orthorhombic Al₆Fe₆Mg (space group Immm, No. 71) by DFT (r2SCAN) → mean Bader basin volume (Mg) 5.9 Å³, mean Bader basin volume (Fe) 18.0 Å³, mean Bader basin volume (Al) 11.0 Å³
orthorhombic Fe₂VB₄(001) (space group Immm, No. 71), Fe-terminated, with B beneath by DFT (r2SCAN) → outer atoms move out from slab middle (Fe) -0.07 Å
rhombohedral SnRuCo₂Sc₄ (space group R-3m, No. 166) by DFT (r2SCAN) → resistivity times mean free path along worst axis 344 ×10⁻¹⁶ Ω m²
La2SiO5 (space group C2/c), interstitial H by r2SCAN with HSE06 band edges → transition level above valence band (+1/-1) 4.02 eV, transition level below conduction band (+1/-1) 2.26 eV
orthorhombic SnSr₂S₄ (space group Pnma, No. 62) by r2SCAN+rVV10 → energy above hull 22 meV/atom, cohesive energy 4.45 eV/atom, density 3.33 g/cm³, formation energy with spin-orbit coupling -1.644 eV/atom [measured: SnSr2S4 (orthorhombic): density 3.76 g/cm³ (X-ray density)]
monoclinic Cd₂HgSe₃ (space group Cc, No. 9), Se self-interstitial by r2SCAN+rVV10 with HSE06 band edges → zero phonon line (electron capture at charge +1) 0.53 eV, relaxation energy (electron capture at charge +1) 0.43 eV
monoclinic AgGeSeS₂ (space group C2/m, No. 12) by r2SCAN+rVV10 → nearest neighbours (Ge–S) 2.21 Å, nearest neighbours (Ge–Se) 2.36 Å, nearest neighbours (Ag–S) 2.50 Å
LiGeSbTe3 (space group P21/m) by hybrid DFT (HSE06) → magnetic moment 0.0 μB/atom
orthorhombic Fe₆Y₂Sr₄O₁₅ (space group Fmm2, No. 42) by r2SCAN+U shifted to the HSE06 gap → refractive index at 589 nm (along a) 2.32, refractive index at 589 nm (along b) 2.24, refractive index at 589 nm (along c) 2.17
orthorhombic AlLiNa₂P₂ (space group Cmce, No. 64) by r2SCAN shifted to the HSE06 gap → refractive index at long wavelengths 2.54, electronic permittivity 6.45, refractive index at 589 nm 2.76, birefringence at long wavelengths 0.077, birefringence at 589 nm 0.108, onset of direct absorption at 1 per μm 2.84 eV
tetragonal Al₂InNP₂ (space group I-4m2, No. 119), applied [100]–[001] shear of +0.75% by hybrid DFT (HSE06) → calculated smallest direct gap 1.058 eV
rhombohedral Ba₄Te₃ (space group R-3m, No. 166) by r2SCAN+rVV10 → shear modulus 9.4 GPa, Young's modulus 24.8 GPa, Poisson ratio 0.32, density 4.59 g/cm³, hydrostatic bulk modulus 22.9 GPa, universal anisotropy index 0.23
rhombohedral AlGa₂Pd₄Sc (space group R-3m, No. 166) by DFT (r2SCAN) → electrons per atom (filled shells, Ga 4p) 2.3, band centre from the Fermi level (filled shells, Ga 4p) -3.61 eV, electrons per atom (filled shells, Al 3p) 2.1, band centre from the Fermi level (filled shells, Al 3p) -4.36 eV
orthorhombic ZrInMnTe₃ (space group Cmcm, No. 63) by r2SCAN+rVV10 → volume 28 Å³/atom
monoclinic EuCO₃F (space group C2, No. 5) by DFT (r2SCAN) → effective density of valence states at 300 K 7.7e+20 per cm³, distance to the next valence band of its spin 0.04 eV, distance to the valence top of the other spin 0.24 eV
monoclinic VPu₂Tl₃S₆ (space group C2/m, No. 12) by hybrid DFT (HSE06) → calculated band gap 1.2 eV
tetragonal Cd₂Cs₃Br₂Cl₅ (space group I4/mmm, No. 139) by r2SCAN+rVV10 → electrons per atom (filled shells, Cs 5p) 6.0, band centre from the valence band top (filled shells, Cs 5p) -6.05 eV, electrons per atom (filled shells, Cd 4d) 10, band centre from the valence band top (filled shells, Cd 4d) -6.74 eV, electrons per atom (filled shells, Br 4p) 5.7, band centre from the valence band top (filled shells, Br 4p) -0.58 eV
trigonal TiHfNS (space group P-3m1, No. 164) by HISS → calculated band gap 0.0 eV
CrAsS (space group P213) by r2SCAN and HSE06 → elastic constant (C11) 210 GPa, elastic constant (C12) 42.4 GPa, elastic constant (C44) 57.8 GPa
rhombohedral Co₂CeCsCl₈ (space group R-3, No. 148) by r2SCAN+U+rVV10 → volume 28 Å³/atom
La2PdGa7 (space group P4mm), (112) surface by DFT (r2SCAN) (remark: on the PdGa side of (112), with the saddle 0.56 eV below the gas) → barrier to splitting gaseous H2S in r2SCAN 0.00 eV
Y2Hf3Zn2 (space group R3m) by DFT (r2SCAN) → interband ε2 (3 eV) 17, interband ε2 (5 eV) 6.8
cubic TaKI₆ (space group F-43m, No. 216) by r2SCAN+rVV10 → mean Bader basin volume (K) 25.6 Å³, mean Bader basin volume (Ta) 14.2 Å³, mean Bader basin volume (I) 49.0 Å³
trigonal MoHfTe₂S₂ (space group P3m1, No. 156) by DFT (r2SCAN) → shear modulus 16 GPa, Young's modulus 40 GPa